Computed values

A (3 1 -1)-oriented surface of Sc3ZrN3 [Cm, No. 8] was studied in DFT (r2SCAN), where its surface energy equals 1.45 J/m2. Within r²SCAN+SOC, a (0 1 0)-oriented surface of ScZr5Rh6 [Cmmm, No. 65] (13.8 Å thick film) (remark: doubtful: it includes the strain energy of another functional's geometry) is found to have a surface energy of 1.51 J/m2. The (20-21) surface of NaSrP [P-62m] was studied in DFT (r2SCAN), where its surface energy equals 0.75 J/m2. Within r²SCAN+rVV10, a (1 1 2)-oriented surface of LaSnS [P4/nmm, No. 129] is found to have a surface energy of 0.92 J/m2. Within DFT (r2SCAN), a (1 0 1)-oriented surface of Ti12SnSb3 [Pmmm, No. 47] is found to have a surface energy of 1.61 J/m2. A (11-20)-oriented surface of Sr2NiCu [R3m, No. 160] (4.2 Å thick film) was studied in MACE-MPA-0 (machine-learned potential), where its surface energy equals 0.55 J/m2. A (3 0 1)-oriented surface of Ti4Co4Ge7 [I4/mmm, No. 139] (spin polarization neglected) was studied in DFT (r2SCAN), where its surface energy equals 1.73 J/m2. A (1 3 2)-oriented surface of Ni3Ga2Si4 [Immm, No. 71] (spin polarization neglected) was studied in DFT (r2SCAN), where its surface energy equals 1.48 J/m2. A (1 1 1)-oriented surface of double perovskite Ca2AlNbO6 was studied in DFT (r2SCAN), where its surface energy equals 1.51 J/m2. Within r²SCAN+rVV10, a (0 1 0)-oriented surface of BaPd2Bi2 [P21/m, No. 11] is found to have a surface energy of 0.83 J/m2. Within PET-OMAD-S (machine-learned potential), a (1 0 0)-oriented surface of Ti5Si [Cmmm, No. 65] (5.9 Å thick film) is found to have a surface energy of 1.79 J/m2. A (11-21)-oriented surface of PrPtIn [P-62m, No. 189] was studied in DFT (r2SCAN), where its surface energy equals 1.05 J/m2. Within r²SCAN+rVV10, a (1 1 -1)-oriented surface of TlInGaI3 [P21/m, No. 11] is found to have a surface energy of 0.25 J/m2. A (1 1 0)-oriented surface of Hg2GeSiAs4 [I-4, No. 82] was studied in DFT (PBEsol), where its surface energy equals 0.51 J/m2. Within r²SCAN+rVV10, a (21-30)-oriented surface of wurtzite magnesium telluride (MgTe-terminated, with MgTe beneath) is found to have a surface energy of 0.45 J/m2. Within DFT (r2SCAN), the (111) surface of Ti3B2 [P4/mbm] is found to have a surface energy of 2.79 J/m2.